We ran r²SCAN with HSE06 band edges on the phosphorus vacancy in CaIn2P2 (P6_3/mmc) and found that its unpaired electron number in the q = +1 state is 0.00, its unpaired electron number in the q = 0 state is 1, its unpaired electron number in the q = -1 state is 0.00, its unpaired electron number in the q = -2 state is 1 and its unpaired electron number in the q = -3 state is 0.00.

We ran r²SCAN+rVV10 on Zn4SnO5 (Pca2_1) and found that its density is 5.64 g/cm3, its signed distance to the hull of all other phases (positive above) is 62 meV per atom and its cohesive energy of the solid is 4.01 eV per atom.

We ran r²SCAN with HSE06 band edges on Pb on BP(001) (remark: this method failed a lab check: a barrier's change between two contacts on one III–V crystal; this method failed a lab check: a barrier's change between two nitrides or other such compounds on Si or Ge) and found that its electron Schottky barrier is 1.13 eV and its hole Schottky barrier is 0.820 eV.

We ran r2SCAN meta-GGA on Cd2SnSiP4 (I-4) (at 300 K) and found that its median MFP of heat-carrying phonons is 410 nm, its thermal-conductivity-weighted median phonon group velocity is 2.6 km s⁻¹ and its median relaxation time τ of the heat carriers is 120 ps.